Simulation summary

With DFT-r2SCAN, we obtain for AuVTi (P4/nmm) an avg. Bader charge (Ti) of 1.17 e, an avg. Bader charge (V) of -0.13 e and an avg. Bader charge (Au) of -1.05 e.